We ran DFT-r2SCAN on Sr2PdSn6 in P-3m1 and found that its energy above the convex hull is 46 meV atom⁻¹, its cohesive energy is 3.51 eV per atom, its DOS(EF) is 0.37 per eV per atom, its Sommerfeld parameter γ from the bare DOS at EF is 7.74 mJ/(mol K²), its D_calc is 6.80 g/cm³ and its formation energy per atom including spin-orbit coupling is -0.481 eV per atom.
When Au6Ca2Ge3 in P-62m, no. 189 is calculated with DFT-r2SCAN, the energy above the convex hull is 26 meV atom⁻¹, the cohesive energy is 3.75 eV per atom, the DOS(EF) is 0.40 per eV per atom, the Sommerfeld parameter γ from the bare DOS at EF is 10.2 mJ/(mol K²), the D_calc is 10.79 g/cm³ and the formation energy per atom including spin-orbit coupling is -0.457 eV per atom.